{"formula": "Pd", "sg": "No. 166", "xc": "r²SCAN", "real part of the dielectric function at 633 nm": -15, "imaginary relative permittivity (2nk) at 633 nm": 20}
{"formula": "Nb6RhGa", "sg": "No. 200", "xc": "r²SCAN", "real part of the dielectric function at 633 nm": -12, "imaginary relative permittivity (2nk) at 633 nm": 33}
{"formula": "Nb3Ru4Al", "sg": "No. 123", "xc": "r²SCAN", "real part of the dielectric function at 633 nm": 13, "imaginary relative permittivity (2nk) at 633 nm": 28}
{"formula": "HfMoAl", "sg": "Pnma", "xc": "r²SCAN", "real part of the dielectric function at 633 nm": 3.9, "imaginary relative permittivity (2nk) at 633 nm": 24}
{"formula": "ScAgSn2", "sg": "No. 123", "xc": "r²SCAN", "real part of the dielectric function at 633 nm": -8.5, "imaginary relative permittivity (2nk) at 633 nm": 25}
{"formula": "PaNiAs", "sg": "No. 187", "xc": "r²SCAN", "real part of the dielectric function at 633 nm": 14, "imaginary relative permittivity (2nk) at 633 nm": 21}
{"formula": "Sr2RhAs2", "sg": "No. 12", "xc": "r2SCAN+rVV10", "real part of the dielectric function at 633 nm": 2.7, "imaginary relative permittivity (2nk) at 633 nm": 6.8}
{"formula": "CaYIn", "sg": "P3m1", "xc": "r²SCAN", "real part of the dielectric function at 633 nm": -2.4, "imaginary relative permittivity (2nk) at 633 nm": 13}
{"formula": "Ba2AgZn2", "sg": "No. 12", "xc": "r²SCAN", "real part of the dielectric function at 633 nm": -9.7, "imaginary relative permittivity (2nk) at 633 nm": 9.1}
{"formula": "Ca2Zn5Ge3", "sg": "No. 72", "xc": "r²SCAN", "real part of the dielectric function at 633 nm": 7.6, "imaginary relative permittivity (2nk) at 633 nm": 23}
{"formula": "Au4Sn3", "sg": "No. 220", "xc": "r²SCAN", "real part of the dielectric function at 633 nm": -30, "imaginary relative permittivity (2nk) at 633 nm": 25}
{"formula": "Ca3Y3Si4", "sg": "No. 38", "xc": "r²SCAN", "real part of the dielectric function at 633 nm": 6.6, "imaginary relative permittivity (2nk) at 633 nm": 14}